Calculated properties

monoclinic CSi2 [#12] by MEAM (force field) => cell volume V (12 atoms) 159.6 Å³